First-principles data

Q: What does r2SCAN+rVV10 give for hafnium nitride (Hf3N2) (space group Immm, no. 71)?
A: The unit cell volume (Z = 2) is 138.3 Å³.

Task: estimate the PBEsol result for tungsten molybdenum silicide (W3MoSi8) (space group C2/m, no. 12).
Answer: volume of the conventional unit cell 320.6 Å³ and number of formula units Z 2

Q: What does r2SCAN give for yttrium scandium aluminum oxide (YScAl2O6) (space group P-3m1, no. 164)?
A: The cell volume V (10 atoms) is 110.5 Å³ and the volume per atom is 11.05 Å³.

Q: What does r2SCAN+rVV10 give for CsBa4Sn4 intermetallic (space group Pmmn, no. 59)?
A: The cell volume V (18 atoms) is 817.4 Å³ and the volume per atom is 45.41 Å³.

Task: estimate the PET-OMat-S (machine-learned potential) result for CdZnSSe (space group P3m1, no. 156).
Answer: unit cell volume (4 atoms) 99.42 Å³ and volume per atom 24.85 Å³

Q: What does LDA give for RbYSSe (space group R3m)?
A: The volume of the unit cell (hexagonal axes) is 324.2 Å³, the number of atoms in the cell is 12 and the volume per atom is 27.02 Å³.

Q: What does PET-OMat-S (machine-learned potential) give for Mg2Cd3S3Te2 (space group R3m)?
A: The volume of the unit cell (hexagonal axes, 30 atoms) is 868.6 Å³.

Task: estimate the PBEsol result for BaSrHfGeO6 (space group F-43m, no. 216).
Answer: unit cell volume (40 atoms) 503.1 Å³

Q: What does PET-OMat-S (machine-learned potential) give for Ti2NbMn3 intermetallic (space group P4/mmm, no. 123)?
A: The unit cell volume (6 atoms) is 82.15 Å³.

Q: What does r2SCAN give for HfSi6C2Ge5 (space group R3m)?
A: The unit cell volume (hexagonal axes) is 789.6 Å³ and the number of atoms in the cell is 42.

Q: What does PBE give for Sn5Si3 (space group P-43m)?
A: The volume of the conventional unit cell is 240.2 Å³ and the number of atoms in the cell is 8.

Task: estimate the r2SCAN+D3(BJ) result for Rh2CdZn3 intermetallic (space group Cmmm, no. 65).
Answer: volume of the conventional unit cell (12 atoms) 170.0 Å³

Q: What does r2SCAN+rVV10 give for Nb2OS2 (space group I4/mmm, no. 139)?
A: The cell volume V is 180.2 Å³ and the number of formula units Z is 2.

Task: estimate the r2SCAN+rVV10 result for Ca2N (space group R-3m).
Answer: unit-cell volume (hexagonal axes, Z = 3) 213.1 Å³ and volume per atom 23.68 Å³

Task: estimate the PET-OMat-S (machine-learned potential) result for Mn2PtNi5 intermetallic (space group P4/mmm, no. 123).
Answer: volume of the unit cell 95.46 Å³ and number of formula units Z 1

Task: estimate the PBE result for PdSn4 intermetallic (space group Ccce, no. 68).
Answer: conventional cell volume 509.9 Å³ and number of formula units Z 4

Task: estimate the rev-vdW-DF2 result for 2H-CuScO2 (space group P63/mmc).
Answer: cell volume V 103.2 Å³ and number of formula units Z 2

Q: What does r2SCAN give for sodium lanthanum ruthenium hydride (NaLaRuH6) (space group F-43m, no. 216)?
A: The volume of the conventional unit cell (Z = 4) is 387.7 Å³ and the volume per atom is 10.77 Å³.

Q: What does non-SCC DFTB (tight binding) give for silica (space group I-4, no. 82) (remark: doubtful)?
A: The unit cell volume is 357.2 Å³ and the number of formula units Z is 8.

Q: What does r2SCAN give for In3Al2P4As (space group Imm2, no. 44)?
A: The cell volume is 479.9 Å³, the number of formula units Z is 2 and the volume per atom is 23.99 Å³.

Task: estimate the r2SCAN result for TiFe3Si2 (space group P-3m1).
Answer: volume of the unit cell 65.28 Å³ and number of formula units Z 1

Q: What does r2SCAN+rVV10 give for Ni2Cr2Se5 (space group I4/mmm)?
A: The cell volume V (18 atoms) is 339.8 Å³ and the volume per atom is 18.88 Å³.

Task: estimate the r2SCAN result for indium hafnium nitride (In2Hf4N3) (space group P-3m1, no. 164).
Answer: cell volume 137.7 Å³ and number of atoms in the cell 9

Task: estimate the PET-OMat-S (machine-learned potential) result for hafnium vanadium sulfide (HfVS4) (space group Pc, no. 7).
Answer: volume of the unit cell (12 atoms) 219.0 Å³